formula	case	method	remark	result
amorphous TiO2	interstitial C	HSE06	this method failed its lab check; a learned potential made the glass; the carrier often lies away from the defect	standard deviation of the (+4/+3) charge transition level above the VBM across sites 0.20 eV
amorphous LaAlO3	Cl on O's site	HSE06	this method failed its lab check; a learned potential made the glass; the carrier often lies away from the defect	standard deviation of the (+1/0) charge transition level above the VBM across sites 0.24 eV; standard deviation of the (0/-1) charge transition level above the VBM across sites 0.44 eV; standard deviation of the (+1/-1) charge transition level above the VBM across sites 0.25 eV